Calculated properties

ordered Hg0.5Cd0.5S0.5Te0.5 in R3m was studied in GGA-PBEsol, where its conventional cell volume (hexagonal axes, 24 atoms) equals 710.7 Å³.
Within r²SCAN, LaYBi in P4/nmm is found to have a conventional cell volume of 196.7 Å³ and a number of atoms in the cell of 6.
Within r²SCAN, Hf2Ti3NbN6 in P4/mmm is found to have a conventional cell volume (Z = 1) of 126.2 Å³.
lutetium oxide chloride in C2/m was studied in r²SCAN, where its conventional cell volume (24 atoms) equals 469.0 Å³ and its volume per atom equals 19.54 Å³.